DFT results

compound  theory  remark  electron barrier from the first layer into the second [eV]
SrTiO3/K0.5Na0.5Ta0.5Nb0.5O3 heterojunction on K0.5Na0.5Ta0.5Nb0.5O3(001)  a dielectric-dependent hybrid with spin–orbit coupling  this method failed a lab check: barrier for electrons  -0.305
PbZrO3/BaSn0.5Ge0.5O3 heterojunction on BaSn0.5Ge0.5O3(001)  a dielectric-dependent hybrid with spin–orbit coupling  this method failed a lab check: barrier for electrons  -2.332